DFT results

At the r2SCAN linear response level, Mn3Se2S in Cmcm (transition: Néel) shows a Curie-Weiss temperature by linear response of -850 K, a magnon bandwidth by linear response of 79 meV and a magnon speed by linear response of 35.3 km/s.
At the PBE linear response level, FeCo2Be in Fm-3m (transition: Curie) shows a Curie-Weiss temperature by linear response of 1008 K and a magnon bandwidth by linear response of 954 meV.